DFT results

| Compound | Space group | Theory | Remark | Result |
|---|---|---|---|---|
| delta-vanadium(III) nitride | - | MS2 | - | conventional cell volume 69.09 Å³; number of formula units Z 4; volume per atom 8.636 Å³ |
| scandium orthoaluminate | C2/c | r2SCAN meta-GGA | - | unit cell volume (Z = 4) 188.4 Å³ |
| LiGeNO | Pmmn | SCAN+rVV10 | doubtful: the cell isn't fully relaxed | cell volume (8 atoms) 68.78 Å³ |
| SrAl4S7 | C2/c | DFT (PBEsol) | - | conventional cell volume 1147 Å³; number of atoms in the cell 48 |
| Ti2MoCu | P4/mmm | DFT (PBEsol) | - | cell volume (Z = 1) 58.83 Å³ |
| C2H8MgN2O4S2 | P2_1/c | SevenNet-l3i5+D3(BJ) (machine-learned potential) | - | volume of the unit cell 456.0 Å³; number of formula units Z 2 |
| cubic yttrium(III) oxide | Ia-3 | PET-OMAD-S (machine-learned potential) | - | unit-cell volume 1171 Å³; number of formula units Z 16 |
| Cs4SnBr6 | R-3c | r2SCAN meta-GGA | - | unit cell volume (hexagonal axes, Z = 6) 2862 Å³ |
| Mg2TlCd | F-43m | MS2 | - | unit cell volume 366.9 Å³; number of formula units Z 4 |
| W2IrCu | Pmm2 | DFT (PBE) | - | volume of the conventional unit cell 58.27 Å³; number of formula units Z 1 |
| IrPt | Pmmn | MACE-MPA-0 (machine-learned potential) | - | cell volume V 59.68 Å³; number of formula units Z 2; volume per atom 14.92 Å³ |
| LaY5C3Se3 | Cm | DFT (PBEsol) | - | unit-cell volume (24 atoms) 485.8 Å³ |
| chalcopyrite CGSe | - | r2SCANh | - | cell volume V (16 atoms) 348.0 Å³ |
| Hf5RhRu4 | P4/mmm | r2SCAN meta-GGA | - | unit cell volume 168.2 Å³; number of formula units Z 1 |
| CsSmSe2 | R-3m | r2SCAN+rVV10 | - | cell volume V (hexagonal axes, Z = 3) 398.4 Å³ |
| Ta4Ag7Al29 | P4/mmm | r2SCAN meta-GGA | - | volume of the conventional unit cell 647.2 Å³; number of formula units Z 1 |
| Cu2Au2TiO4 | R-3m | r2SCAN+U | - | cell volume (hexagonal axes) 349.9 Å³; number of formula units Z 3 |
| lithium metatantalate | Cmcm | DFT (PBE) | - | unit cell volume 288.8 Å³; number of formula units Z 4 |
| La2Sb | I4/mmm | revTPSS | - | unit cell volume (12 atoms) 383.7 Å³ |
| Ti3In2 | R-3m | PET-OMat-S (machine-learned potential) | - | volume of the unit cell (hexagonal axes, Z = 3) 286.9 Å³; volume per atom 19.13 Å³ |
| ScGaAu2O6 | P2/m | r2SCAN meta-GGA | - | cell volume 121.8 Å³; number of formula units Z 1 |
| K5As4 | P2_1 | r2SCAN+rVV10 | - | cell volume V 623.7 Å³; number of formula units Z 2; volume per atom 34.65 Å³ |
| YTiP | P4/nmm | r2SCAN meta-GGA | - | unit cell volume 113.6 Å³; number of atoms in the cell 6 |
| RbSc(SeO3)2 | P6_3mc | DFT-LDA | - | cell volume V (20 atoms) 306.2 Å³; volume per atom 15.31 Å³ |